First-principles data

YIr3B2 (P6/mmm) by PET-OMat-S (machine-learned potential) -> unit cell volume (Z = 1) 81.35 Å³, volume per atom 13.56 Å³
Zr7Mo(P2O7)8 (P-1) by PBE0 -> unit cell volume (80 atoms) 1195 Å³
AlCaSr2 (P4mm) by HSE06 -> unit cell volume 160.9 Å³, number of atoms in the cell 4
GdPt2B2C (I4/mmm) by r2SCAN -> unit cell volume (Z = 2) 155.3 Å³
FeIr4La2Pb3 (P-4m2) by PET-OMat-S (machine-learned potential) -> unit cell volume 224.1 Å³, number of atoms in the cell 10
AsSc2 (P4/nmm) by optB86b-vdW -> unit cell volume (6 atoms) 117.5 Å³
RbZn2(BO3)Br2 (R32) by r2SCAN -> unit cell volume (hexagonal axes) 634.2 Å³, number of formula units Z 3
ScCuSn (F-43m) by B3LYP -> unit cell volume 247.6 Å³, number of atoms in the cell 12
Pd5SbSc (P4/mmm) by r2SCAN -> unit cell volume (7 atoms) 120.0 Å³, volume per atom 17.14 Å³
Hg3Mg3S4Te2 (P3m1) by r2SCAN -> unit cell volume 332.6 Å³, number of formula units Z 1, volume per atom 27.71 Å³
AuNa3O (Pm-3m) by PBEsol -> unit cell volume 94.54 Å³, number of atoms in the cell 5
O8PbSn3 (Cmmm) by PBE -> unit cell volume (24 atoms) 319.4 Å³
Ag2Au21Ba4Cs2 (R-3m) by r2SCAN+rVV10 -> unit cell volume (hexagonal axes, 87 atoms) 2063 Å³, volume per atom 23.71 Å³
Cd3SSe2 (Immm) by PET-OMAD-S (machine-learned potential) -> unit cell volume (12 atoms) 257.7 Å³
Cl3MgTl (Pm-3m) by r2SCAN+rVV10 -> unit cell volume (5 atoms) 120.5 Å³
BaBiCsHg (F-43m) by TM -> unit cell volume 636.1 Å³, number of atoms in the cell 16, volume per atom 39.76 Å³
Ag2Cu2Te3I2 (P-3m1) by r2SCAN+rVV10 -> unit cell volume (Z = 1) 238.9 Å³, volume per atom 26.54 Å³
PtRu7 (Fmm2) by r2SCAN -> unit cell volume 438.1 Å³, number of atoms in the cell 32
GaO2V (R-3m) by PBEsol -> unit cell volume (hexagonal axes) 128.7 Å³, number of atoms in the cell 12, volume per atom 10.73 Å³
AlCl3 (R-3c) by AM05 -> unit cell volume (hexagonal axes) 492.7 Å³, number of formula units Z 6
P2SrZn2 (P-3m1) by r2SCAN -> unit cell volume 102.6 Å³, number of formula units Z 1, volume per atom 20.51 Å³
Ni2AgSn (P63/mmc) by PBEsol -> unit cell volume 118.9 Å³, number of formula units Z 2
TcAgF6 (R-3) by PBEsol (remark: doubtful: two programs disagree under PBEsol) -> unit cell volume (hexagonal axes) 357.4 Å³, number of atoms in the cell 24
S4TeZn5 (I-4m2) by PET-OMat-S (machine-learned potential) -> unit cell volume 438.3 Å³, number of atoms in the cell 20, volume per atom 21.92 Å³